[r2SCAN with HSE06 band edges] LiSbF6 (R-3), F vacancy: number of unpaired electrons (q = +1) = 0.00, number of unpaired electrons (q = 0) = 1, number of unpaired electrons (q = -1) = 0.00